{"formula": "intermetallic Ti2Ni2In", "sg": "#136", "xc": "r²SCAN", "ε2^inter(0.5 eV)": 43, "ε2^inter(0.75 eV)": 39, "ε2^inter(1 eV)": 38, "ε2^inter(1.25 eV)": 35, "ε2^inter(1.5 eV)": 32, "ε2^inter(2 eV)": 27}
{"formula": "NaLiZnP2O7", "sg": "#14", "xc": "r²SCAN", "volume [Å³ per atom]": 12}
{"formula": "La2ScSbTe6", "sg": "#8", "xc": "r2SCAN+D3(BJ)-ATM", "volume [Å³ per atom]": 36}
{"formula": "ordered MgTe0.5Se0.5", "sg": "#122", "xc": "r²SCAN", "Kurtz–Perry effective second-harmonic generation coefficient dKP [pm/V]": 5.23, "max. d_SHG (all polarizations parallel) [pm/V]": 7.14, "Miller coefficient [pm/V]": 0.106}
{"formula": "KCaScBr6 (potassium calcium scandium bromide)", "sg": "#163", "xc": "HSE", "calculated electronic band gap [eV]": 4.8}
{"formula": "Na2UTe2O10", "sg": "#12", "xc": "r²SCAN", "average self-force constant of Na [N/m]": 38, "average self-force constant of U [N/m]": 733, "average self-force constant of Te [N/m]": 702, "average self-force constant of O [N/m]": 234}
{"formula": "intermetallic ScZr2Ru", "sg": "#44", "xc": "r²SCAN", "number of 3d electrons per scandium atom in filled states": 1.9, "band center ε_3d − EF of occupied Sc states [eV]": -1.64, "number of 4d electrons per zirconium atom in filled states": 3.0, "band center ε_4d − EF of occupied Zr states [eV]": -1.88, "number of 4d electrons per ruthenium atom in filled states": 7.4, "band center ε_4d − EF of occupied Ru states [eV]": -2.60}
{"formula": "rock-salt LiI(110) covered by tetragonal Ba3SiO5(112)", "xc": "r2SCAN+rVV10", "shortest interfacial contact distance [angstrom]": 1.90, "interface dipole [eV]": -2.69}
{"formula": "Co3Al2B2", "sg": "Cmmm", "xc": "r²SCAN", "total magnetic moment per atom [μB/atom]": 0.3}
{"formula": "Ba3LaInSe6 (barium lanthanum indium selenide)", "sg": "#167", "xc": "r2SCAN+SOC", "SOC-induced valence-band spin splitting [meV]": 0.00, "valence-band spin-splitting coefficient α [eV Å]": 0.00, "conduction-band spin splitting Δc [meV]": 0.00, "k-linear conduction-band spin-splitting coefficient [eV Å]": 0.00}
{"formula": "K3NaAg2H6 (potassium sodium silver hydride)", "sg": "#164", "xc": "r²SCAN", "sodium electric field gradient (Vzz) [×10²¹ V/m²]": -0.32, "η of the EFG at Na": 0.00, "Na NQCC (absolute value) [MHz]": 0.812, "frequency of the uppermost Na NQR line [MHz]": 0.406, "silver electric field gradient (Vzz) [×10²¹ V/m²]": 37.0, "η of the EFG at Ag": 0.00}
{"formula": "intermetallic La2Mg4RuIr", "sg": "#38", "xc": "r²SCAN", "stiffness coefficient c11 [GPa]": 68.9, "stiffness coefficient c12 [GPa]": 53.9, "stiffness coefficient c13 [GPa]": 40.6, "stiffness coefficient c22 [GPa]": 81.5, "stiffness coefficient c23 [GPa]": 30.4, "stiffness coefficient c33 [GPa]": 102}
{"formula": "Zn4AsNBr2", "sg": "#82", "xc": "r²SCAN", "energy separation ΔE to the next valence band [eV]": 0.00}
{"formula": "β-mercury sulfide", "sg": "#216", "case": "ε_biax = +2% in the (001) plane", "xc": "r²SCAN", "min. optical phonon freq. at Γ (imag. as negative) [1/cm]": 142.0}
{"formula": "TlBiSe2 (thallium bismuth selenide)", "sg": "#160", "xc": "BEEF-vdW", "volume [Å³ per atom]": 32}
{"formula": "4H-SiC(0001)/Y5Ge3 interface", "xc": "r2SCAN with HSE06 band edges", "remark": "this method failed its lab check", "n-SBH [eV]": 1.13, "p-SBH [eV]": 2.00}
{"formula": "zinc blende gallium arsenide", "sg": "#216", "case": "H(As) defect", "xc": "r2SCAN with HSE06 band edges", "0–0 transition energy for electron capture starting from charge state +2 [eV]": 0.77, "mean phonon energy Eph for capture of an electron by the +2 charge state [meV]": 19}
{"formula": "MoSb2O6", "sg": "#41", "xc": "r²SCAN", "heat of formation [eV per atom]": -1.7}
{"formula": "Hf2Zn2Al", "sg": "P4/mbm", "xc": "r²SCAN", "N_5d(EF) of Hf in states/(eV·Hf atom)": 0.83, "N_3d(EF) of Zn in states/(eV·Zn atom)": 0.018, "N_3p(EF) of Al in states/(eV·Al atom)": 0.17}
{"formula": "CaZr2TeO8", "sg": "#65", "case": "Al(Zr) defect", "xc": "DD-RSH-CAM", "remark": "further charges may be stable", "transition level ε(+2/+1) measured from the VBM [eV]": 0.57, "transition level ε(+2/+1) measured down from the CBM [eV]": 4.88, "transition level ε(+1/-1) measured from the VBM [eV]": 2.66, "transition level ε(+1/-1) measured down from the CBM [eV]": 2.80}
{"formula": "Fe2NiB (iron nickel boride)", "sg": "#82", "xc": "r²SCAN", "worst-axis resistivity scaling figure of merit ρ0 × λ [×10⁻¹⁶ Ω m²]": 18.1, "spin polarization of the current [%]": 73}
{"formula": "ordered BeTe0.5Se0.5", "sg": "#122", "xc": "r²SCAN", "root-mean-square displacement of Be along one axis at 298 K [angstrom]": 0.095, "root-mean-square displacement of Te along one axis at 298 K [angstrom]": 0.077, "root-mean-square displacement of Se along one axis at 298 K [angstrom]": 0.078}
{"formula": "K2GaYO4 (potassium gallium yttrium oxide)", "sg": "#10", "xc": "GGA-PBEsol", "bulk modulus K [GPa]": 98}
{"formula": "h-BN", "sg": "P63/mmc", "case": "Al on B's site next to a vacancy of B", "xc": "HSE", "remark": "Al_B–v_B(0) has rearranged away from the named sites; v_B can rearrange into a lower defect", "E_bind for (Al(B)-V(B))^0 from Al(B)^0 + V(B)^0 (energy cost of separating the pair) [eV]": 2.75}
{"formula": "Ba7Ga4Ge9 (barium gallium germanide)", "sg": "#42", "xc": "r²SCAN", "volume [Å³ per atom]": 29}
{"formula": "trigonal selenium", "case": "O(Se) defect", "xc": "r2SCAN+rVV10 with HSE06 band edges", "zero-phonon energy for hole capture at a centre of charge -1 [eV]": 1.02, "lattice relaxation energy for hole capture by the -1 charge state [eV]": 0.47, "avg. phonon energy (h⁺ capture at q = -1) [meV]": 9, "lower bound on the Huang–Rhys factor S for hole capture in charge state -1": 55.1, "classical barrier ΔEb for non-radiative hole capture in the -1 charge state [eV]": 0.16, "emission maximum assuming radiative hole capture by a center of charge -1 [eV]": 0.55}
{"formula": "CoSbS (cobalt antimony sulfide)", "sg": "#198", "xc": "r²SCAN", "stiffness coefficient c11 [GPa]": 269, "stiffness coefficient c12 [GPa]": 44.3, "stiffness coefficient c44 [GPa]": 81.7}
{"formula": "P21/c Co2Al9(011) on Fm-3m Al(110), fit 3", "xc": "r2SCAN+rVV10", "separation work [J/m²]": 2.14, "shortest interfacial contact distance [angstrom]": 2.31, "contact potential difference [eV]": 0.0125}
{"formula": "C6H4N2O7U", "sg": "#19", "xc": "r2SCAN+rVV10", "uranium electric field gradient (Vzz) [×10²¹ V/m²]": 112, "η of the EFG at U": 0.17}
{"formula": "LiSi2P3", "sg": "#9", "case": "(0 1 0) surface", "xc": "r²SCAN", "surface formation energy [J/m²]": 0.8}
{"formula": "Nb2Co6B (niobium cobalt boride)", "sg": "#225", "xc": "r²SCAN", "DOS at the Fermi level [per eV per atom]": 0.47}
{"formula": "intermetallic BaAgZn2Ga", "sg": "#44", "case": "P = 2 GPa", "xc": "HISS+SOC", "calculated electronic band gap [eV]": 0.0}